According to r²SCAN+rVV10, CdAl₄Sb₄S (Cm, no. 8) has a density of 4.36 g/cm³, an energy above competing phases of 18 meV/atom and a cohesive energy of 3.42 eV/atom.
According to r²SCAN+rVV10, Mg2CdZn2Se5 (Imm2) has a density of 4.57 g/cm³, an energy above competing phases of 21 meV/atom and a cohesive energy of 3.23 eV/atom.
At the r2SCAN level, TaNb₃Mn₈Sn₄ (Pm3̄m, no. 221) shows a density of 8.65 g/cm³, an energy above competing phases of 16 meV/atom, a cohesive energy of 4.23 eV/atom and a states at Fermi level of 0.39 per eV per atom.
At the r2SCAN level, MnFe₆B₂ (Immm, no. 71) shows a density of 7.32 g/cm³.
At the PBEsol level, Cr₂MoAg₁₂ (I4/m, no. 87) shows a density of 10.15 g/cm³, a mean distance to the nearest neighbour of 2.820 Å, a lattice constant a of 6.383 Å, a lattice constant c of 12.00 Å and a mean distance from the Ag site to its 12 nearest neighbours of 2.847 Å.
According to r²SCAN+rVV10, Al₀.₄₁B₀.₃₇Mg₀.₂₂O₁.₃₉ glass (remark: a learned potential made the glass) has a density of 2.71 g/cm³.
At the r2SCAN level, MnGe4Se5 (I4) shows a density of 5.45 g/cm³.
At the r2SCAN level, Fe₀.₃₈Co₀.₂₇B₀.₂₄Sc₀.₁₁ glass (remark: a learned potential made the glass) shows a density of 6.69 g/cm³.
At the r2SCAN level, Mn₂Fe₆N₉H (R3m, no. 160) shows a density of 5.17 g/cm³, an energy above competing phases of 91 meV/atom, a cohesive energy of 4.60 eV/atom and a states at Fermi level of 0.17 per eV per atom.
At the r2SCAN level, MgHf₃Mo (C2/m, no. 12) shows a density of 10.47 g/cm³, an energy above competing phases of 47 meV/atom, a cohesive energy of 5.29 eV/atom and a states at Fermi level of 0.79 per eV per atom.
According to r²SCAN+rVV10, Pt2ThSe4 (Cmmm) has a density of 9.09 g/cm³, an energy above competing phases of 243 meV/atom, a cohesive energy of 5.05 eV/atom and a states at Fermi level of 0.23 per eV per atom.
According to HSE06, Na₂LiTiCl₆ (P3̄m1, no. 164) has a density of 1.941 g/cm³, a mean distance to the nearest neighbour of 2.505 Å, a lattice constant a of 7.071 Å, a lattice constant c of 6.194 Å and a mean distance from the Na site to its 9 nearest neighbours of 3.387 Å.
According to r2SCAN, MgNbRhIr (F4̄3m, no. 216) (remark: elastically unstable) has a density of 11.1 g/cm³.
At the r²SCAN+rVV10 level, Hf₀.₅₈Al₀.₂₂Zr₀.₂O₁.₈₉ glass (remark: a learned potential made the glass) shows a density of 7.623 g/cm³, a Young's modulus of 150 GPa, a mean coordination of the cations of 6.11, a mean bond length of 2.066 Å and a formation energy of -3.62 eV/atom.
According to r²SCAN+rVV10, Si₀.₉₂Al₀.₀₈O₁.₉₆ glass (remark: a learned potential made the glass; the cells have voids) has a density of 2.21 g/cm³.
According to r²SCAN+U, Y₃MoO₇ (C222₁, no. 20) has a density of 5.48 g/cm³.
At the r²SCAN+rVV10 level, amorphous B56Ge38Si6 oxide (remark: a learned potential made the glass) shows a density of 2.697 g/cm³, a Young's modulus of 32.456 GPa, a mean coordination of the cations of 3.454, a mean bond length of 1.555 Å and a formation energy of -2.197 eV/atom.
According to r2SCAN, AuGaZrO₄ (P4/nmm, no. 129) has a density of 6.48 g/cm³, an energy above competing phases of 247 meV/atom, a cohesive energy of 5.45 eV/atom and a states at Fermi level of 0.08 per eV per atom.
At the r²SCAN+rVV10 level, FeTh3I3 (P21/m) shows a density of 8.10 g/cm³.
According to r2SCAN, PtInSi (P4/nmm, no. 129) has a density of 10.02 g/cm³, a mean distance to the nearest neighbour of 2.580 Å, a lattice constant a of 4.279 Å, a lattice constant c of 6.119 Å and a mean distance from In to its 10 nearest neighbours of 2.955 Å.
According to r2SCAN, Ca₃Si₂As₄ (P2₁/c, no. 14) has a density of 3.69 g/cm³, an energy above competing phases of -57 meV/atom and a cohesive energy of 4.00 eV/atom.
According to PBEsol, RhAg₃Cu₄ (P2/m, no. 10) has a density of 10.29 g/cm³, a mean distance to the nearest neighbour of 2.615 Å, a lattice constant a of 4.677 Å, a lattice constant b of 2.686 Å, a lattice constant c of 8.868 Å and a β of the conventional cell of 99.69 °.
According to r²SCAN+U, SrFeSbO5 (C2/c) (remark: elastically unstable) has a density of 5.22 g/cm³.
According to r2SCAN, Ir₅Bi (P2₁/m, no. 11) (spin polarisation off) has a density of 18.72 g/cm³, a cohesive energy of 6.29 eV/atom and a states at Fermi level of 0.799 per eV per atom.
At the r²SCAN+rVV10 level, hafnium zirconium oxide glass (Hf₀.₇₉Zr₀.₂₁O₂) (remark: a learned potential made the glass) shows a density of 8.563 g/cm³, a Young's modulus of 149.203 GPa, a mean coordination of the cations of 6.467, a mean bond length of 2.116 Å and a formation energy of -3.708 eV/atom.
At the r2SCAN level, Ba₄RhAu (C2/m, no. 12) shows a density of 5.042 g/cm³, a mean distance to the nearest neighbour of 3.084 Å, a lattice constant a of 16.95 Å, a lattice constant b of 4.590 Å, a lattice constant c of 8.067 Å and a β of the conventional cell of 116.9 °.
At the r²SCAN+rVV10 level, BaGe(BO3)2 (R-3) shows a density of 4.68 g/cm³, an energy above competing phases of 23 meV/atom and a cohesive energy of 6.19 eV/atom.
At the r2SCAN level, Sr2Ta5O9 (P4/mmm) shows a density of 9.87 g/cm³, an energy above competing phases of 48 meV/atom, a cohesive energy of 7.09 eV/atom and a states at Fermi level of 0.13 per eV per atom.
According to r2SCAN, Pd₁₆B₃ (C2/c, no. 15) has a density of 10.91 g/cm³, an energy above competing phases of 0 meV/atom, a cohesive energy of 4.65 eV/atom and a states at Fermi level of 0.33 per eV per atom.
According to r2SCAN, Fe₀.₆₅B₀.₂₈C₀.₀₇ glass (remark: a learned potential made the glass) has a density of 7.012 g/cm³, a mean coordination of 11.455, a mean bond length of 2.377 Å and a formation energy of 0.048 eV/atom.
At the r²SCAN+rVV10 level, Al₀.₅₇Si₀.₂₃K₀.₂O₁.₄₂ glass (remark: a learned potential made the glass) shows a density of 2.510 g/cm³, a Young's modulus of 69.485 GPa, a mean coordination of the cations of 4.739, a mean bond length of 2.085 Å and a formation energy of -3.027 eV/atom.
At the HSE06 level, half-Heusler ScRhTe (biaxially strained by +1.5% in the (001) plane) shows a density of 7.361 g/cm³, a mean distance to the nearest neighbour of 2.723 Å, a shortest distance from Rh to its first shell of neighbours of 2.723 Å, a longest distance from Rh to its first shell of neighbours of 2.723 Å and a strain normal to the (001) plane of -1.338 %.